Computed values

| formula | space group | functional | other spins edge below the valence band top [eV] | other spins edge above the conduction band bottom [eV] |
|---|---|---|---|---|
| Cs$_{2}$VBr$_{4}$Cl$_{2}$ | Fmmm | r2SCAN+U+rVV10 | 0.00 | 0.89 |
| C10H15Cl2CrO | P-1 | r2SCAN+rVV10 | 0.34 | 0.61 |